Calculated properties

At the HSE06+D3 level, Ga₄HgAs₄Se (R3m) shows a total magnetic moment of 0.00 μB/formula unit. At the PBEsol level, GdY3Cu2O8 (Amm2) (remark: another spin order may be lower) shows a total magnetic moment of 6.98 μB/formula unit. According to r2SCAN, MnCo2In (Fm-3m) (remark: other calculations of this phase find no net moment) has a total magnetic moment of 5.92 μB/formula unit. According to r2SCAN, Fe5PtPd4 (P4/mmm) (remark: another spin order may be lower) has a total magnetic moment of 17.59 μB/formula unit. According to r2SCAN, Cu₄Nb₅Si₄ (I4/m) has a total magnetic moment of 0.00 μB/formula unit. According to r2SCAN, AlNi₈Ge₃ (Pm) has a total magnetic moment of 0.00 μB/formula unit. According to r2SCAN+rVV10, rocksalt SrSe (Fm3̄m) has a total magnetic moment of 0.00 μB/formula unit. At the r2SCAN-L level, VHf₃Co₄ (Im3̄m) (remark: another spin order may be lower) shows a total magnetic moment of 5.19 μB/formula unit. According to PBEsol, rutile CrO₂ (P4₂/mnm) has a total magnetic moment of 2.00 μB/formula unit. At the r2SCAN level, Li₂₃O₄₈ (C2/m) (remark: the magnetic order is undecided) shows a total magnetic moment of 25.00 μB/formula unit. At the vdW-DF-cx level, FePt2Rh (I-4m2) (remark: another spin order may be lower) shows a total magnetic moment of 3.51 μB/formula unit. At the PBE level, NiHf₄Si (P4/mcc) shows a total magnetic moment of 0.00 μB/formula unit. At the r2SCAN+rVV10 level, CaCuO2 (P4/mmm) shows a total magnetic moment of 0.00 μB/formula unit. According to r2SCAN, ThPd₁₂La₃S₁₆ (Fm3̄) has a total magnetic moment of 0.00 μB/formula unit. According to r2SCAN+U, TiZnGd₂O₆ (P2₁/c) has a total magnetic moment of 0.00 μB/formula unit. At the r2SCAN level, HfTi2InB (P4/mmm) shows a total magnetic moment of 0.00 μB/formula unit. At the r2SCAN+rVV10 level, NbCrO₄ (Pnc2) shows a total magnetic moment of 3.0 μB/formula unit. At the PBE+U level, NbEu₂Li₃C₄ (C2/c) shows a total magnetic moment of 0.00 μB/formula unit. At the r2SCAN+rVV10 level, Mg₂BO₄H (P2₁) shows a total magnetic moment of 0.00 μB/formula unit. At the r2SCAN+U+rVV10 level, MnTlCsBr₄ (P2₁/m) shows a total magnetic moment of 0.00 μB/formula unit. At the r2SCAN level, Ag₂Ba₃Ge₂Te (R3̄m) shows a total magnetic moment of 0.00 μB/formula unit. At the r2SCAN+U level, CrAlLi₆O₄F₄ (P2/m) shows a total magnetic moment of 0.00 μB/formula unit. At the r2SCAN+D3 level, HgAgSCl (Pbam) shows a total magnetic moment of 0.00 μB/formula unit. At the r2SCAN level, B20 MnSi (P2₁3) shows a total magnetic moment of 2.03 μB/formula unit.